[SOGGA11] GeS2 [P4_2/mnm, No. 136]: conventional cell volume = 123.5 Å³, number of formula units Z = 2
[rigid-ion Morse (force field)] MgZnO2 [Cm]: conventional cell volume = 285.2 Å³, number of formula units Z = 6
[rigid-ion Morse (force field)] TiO2 [P3221]: conventional cell volume = 172.7 Å³, number of atoms in the cell = 9
[SevenNet-0 (machine-learned potential)] KScTe2 [R3m, No. 160]: conventional cell volume (hexagonal axes) = 440.2 Å³, number of atoms in the cell = 12, volume per atom = 36.69 Å³
[DFT-LDA] CdCsO4RbZn2 [Cm, No. 8]: conventional cell volume (18 atoms) = 288.9 Å³
[MACE-MPA-0 (machine-learned potential)] HgO3Si [R-3c, No. 167]: conventional cell volume (hexagonal axes) = 302.6 Å³, number of atoms in the cell = 30
[DFT (r2SCAN)] GaMnRu [I-4m2, No. 119]: conventional cell volume = 98.70 Å³, number of atoms in the cell = 6, volume per atom = 16.45 Å³
[DFT (PBE)] AsBaISr [R3m, No. 160]: conventional cell volume (hexagonal axes, Z = 3) = 478.1 Å³, volume per atom = 39.84 Å³
[DFT (r2SCAN)] layered perovskite Ca3O7Ti2: conventional cell volume (48 atoms) = 571.2 Å³, volume per atom = 11.90 Å³
[DFT (r2SCAN)] ordered MgS0.5Se0.5 [P3m1, No. 156]: conventional cell volume = 97.31 Å³, number of atoms in the cell = 4, volume per atom = 24.33 Å³
[DFT (r2SCAN)] CsDyZnTe3 [Cmcm]: conventional cell volume (24 atoms) = 882.5 Å³, volume per atom = 36.77 Å³
[r2SCAN+rVV10] AgBa8Ga2 [C2/m, No. 12]: conventional cell volume (Z = 2) = 944.0 Å³
[DFT (r2SCAN)] AuGaSSe [I2_12_12_1, No. 24]: conventional cell volume = 363.9 Å³, number of atoms in the cell = 16
[DFT (r2SCAN)] BaCo6Fe6Sn6 [P-3, No. 147]: conventional cell volume (19 atoms) = 338.0 Å³, volume per atom = 17.79 Å³
[DFT (r2SCAN)] Ge [I4_1/a, No. 88]: conventional cell volume = 333.0 Å³, number of atoms in the cell = 16
[DFT-LDA] cubic F2Sr: conventional cell volume (Z = 4) = 181.2 Å³
[hybrid DFT (HSE06)] SnSe2 [Pa-3]: conventional cell volume = 359.0 Å³, number of atoms in the cell = 12, volume per atom = 29.91 Å³
[DFT (r2SCAN)] AuK2 [I4/mcm, No. 140]: conventional cell volume (12 atoms) = 485.4 Å³, volume per atom = 40.45 Å³
[DFT (r2SCAN)] NaGaSiS4 [Cmcm]: conventional cell volume = 623.6 Å³, number of formula units Z = 4, volume per atom = 22.27 Å³
[DFT-LDA] AlGaN2 [Cm, No. 8]: conventional cell volume = 256.7 Å³, number of formula units Z = 6
[DFT-LDA] S9SeSn4V [P3m1, No. 156]: conventional cell volume (15 atoms) = 312.0 Å³, volume per atom = 20.80 Å³
[r2SCAN+D3(BJ)] Mo2ReS8W [Pmm2, No. 25]: conventional cell volume (12 atoms) = 214.4 Å³
[r2SCAN+U] Cr2F7In2 [Cmmm, No. 65]: conventional cell volume = 308.0 Å³, number of atoms in the cell = 22, volume per atom = 14.00 Å³
[rMS-RPBEl] HfPdNiGa [F-43m]: conventional cell volume = 240.4 Å³, number of formula units Z = 4, volume per atom = 15.03 Å³